Q: What does MACE-MPA-0 (machine-learned potential) give for Ti$_{5}$Cr in Cmmm?
A: The cell volume V (12 atoms) is 191.8 Å³.

Task: estimate the PBEsol result for Pd$_{5}$InAl$_{2}$ in I4/mmm.
Answer: volume of the conventional unit cell (Z = 2) 237.3 Å³

Q: What does r²SCAN+rVV10 give for La$_{2}$InGe$_{2}$ in P4/mbm?
A: The volume of the conventional unit cell (Z = 2) is 261.4 Å³.

Task: estimate the r²SCAN+rVV10 result for Ir$_{2}$PtCu in P4/mmm.
Answer: volume of the unit cell 54.85 Å³ and number of atoms in the cell 4

Q: What does HSE06 give for KTaS$_{3}$ in Cmc2$_{1}$?
A: The volume of the conventional unit cell (Z = 4) is 578.0 Å³ and the volume per atom is 28.90 Å³.

Task: estimate the PBEsol result for Al$_{3}$PAs$_{2}$ in Cc.
Answer: unit-cell volume 530.6 Å³ and number of atoms in the cell 24

Q: What does r2SCAN give for PbMgSi$_{2}$O$_{6}$ in C2/c?
A: The volume of the conventional unit cell (40 atoms) is 472.4 Å³.

Q: What does PET-OMAD-S (machine-learned potential) give for Li$_{2}$AuGa in F-43m?
A: The unit cell volume (16 atoms) is 231.1 Å³.

Q: What does r2SCAN give for MoPt in Pmma?
A: The unit cell volume is 60.48 Å³, the number of atoms in the cell is 4 and the volume per atom is 15.12 Å³.

Task: estimate the r2SCAN result for Mg2Rh3Te in P-3m1.
Answer: unit-cell volume 93.36 Å³, number of formula units Z 1 and volume per atom 15.56 Å³

Task: estimate the rVV10 result for Ge3ZnO4 in Pm.
Answer: cell volume 128.8 Å³, number of formula units Z 1 and volume per atom 16.10 Å³

Q: What does r²SCAN+rVV10 give for ThSeS in P2$_{1}$/m?
A: The unit-cell volume (Z = 6) is 425.3 Å³.

Q: What does r2SCAN give for MnCr$_{4}$GeSe$_{8}$ in F-43m?
A: The volume of the conventional unit cell (Z = 4) is 1245 Å³.

Q: What does HSE06 give for ordered Hg$_{0.5}$Zn$_{0.5}$Se$_{0.75}$S$_{0.25}$ in C2?
A: The unit cell volume (16 atoms) is 403.1 Å³.

Q: What does r²SCAN+U give for ZnMoO$_{2}$ in P4$_{2}$/mmc?
A: The cell volume V (Z = 2) is 104.5 Å³ and the volume per atom is 13.06 Å³.

Q: What does PBEsol give for Mg4AlIn3 in R-3m?
A: The volume of the conventional unit cell (hexagonal axes) is 529.6 Å³ and the number of formula units Z is 3.

Task: estimate the MACE-MPA-0 (machine-learned potential) result for AlGa$_{2}$BNP$_{3}$ in Pm.
Answer: conventional cell volume (8 atoms) 127.0 Å³ and volume per atom 15.87 Å³

Task: estimate the r²SCAN+rVV10 result for spinel MgSc2Se4 in Fd-3m.
Answer: unit-cell volume 1381 Å³ and number of atoms in the cell 56

Q: What does PET-MAD-S 1.6 (machine-learned potential) give for SrPb$_{2}$Te$_{3}$ in P-3m1?
A: The unit cell volume (6 atoms) is 215.0 Å³.

Task: estimate the LDA result for In$_{3}$AlP$_{2}$As$_{2}$ in C2.
Answer: unit-cell volume 396.5 Å³ and number of formula units Z 2

Q: What does PBEsol give for SrLaScO$_{4}$ in I4mm?
A: The cell volume V (Z = 2) is 201.2 Å³.

Q: What does PET-MAD-S 1.6 (machine-learned potential) give for Ba2ZnCd3Ge4 in C222?
A: The unit cell volume is 484.0 Å³ and the number of formula units Z is 2.

Task: estimate the LDA+U result for 2H-barium manganite in P6$_{3}$/mmc (remark: not the ground state).
Answer: cell volume V 132.3 Å³ and number of atoms in the cell 10

Task: estimate the PET-MAD-S 1.6 (machine-learned potential) result for BaTiTe3 in P63/mmc.
Answer: volume of the unit cell 319.8 Å³ and number of atoms in the cell 10